Computed values

Formula; Symmetry; System; Theory; Result
LiTlPb₂Cl₆; R3, #146; -; r2SCAN+rVV10; "effective mass of electrons in the (001) plane 1.4 m_e; electron m* (∥ c) 1.6 m_e"
Y2Zn2TaN5; Cm; -; r2SCAN; ΔHf -1.1 eV/atom
SrPt₆As₂; Pa3̄, #205; wavelength: 532, thickness: 10; PBEsol, from the optical spectrum; plasma frequency of the Drude term 1.75 eV
Zn₅SSe₂Te₂; Cm, #8; (010) facet, 8.2 Å film; SOGGA; calculated minimum direct band gap 1.827 eV
TiN(100)/YPt₃(100) interface; -; -; r2SCAN+rVV10; "work of separation per unit area 3.22 J/m²; shortest interfacial contact distance 2.25 Å; contact potential difference -2.65 eV"
Ag2HgSiS4; Pmn21; interstitial H; HSE06; "transition level ε(+/−) measured from the VBM 1.52 eV; transition level ε(+/−) measured down from the CBM 0.14 eV"
Y₄PS₃; I4/mmm, #139; -; r2SCAN; "Y–P nearest-neighbor distance 2.72 Å; Y–S nearest-neighbor distance 2.78 Å"
C12H10Cl2N2Zn; P-1; -; r2SCAN+rVV10; "E_hull 205 meV atom⁻¹; atomisation energy per atom 4.96 eV/atom; D_calc 1.77 g/cm3"
Ru3PtGa4; Pmmm; -; r2SCAN; "C11 327 GPa; C12 167 GPa; C13 152 GPa; C22 349 GPa; C23 162 GPa; C33 338 GPa"
KBiSe₂; R3m, #160; -; LDA; electron band mass 0.16 m_e
CH₃N₃O₂S; P1̄, #2; +3% uniaxial strain along [001]; HSE06+BSE; "binding energy of the lowest zero-momentum exciton 4.013 eV; first bright exciton energy EX 4.335 eV"
Ti3WC4; R-3m; -; r2SCAN+rVV10; bulk modulus B0 297 GPa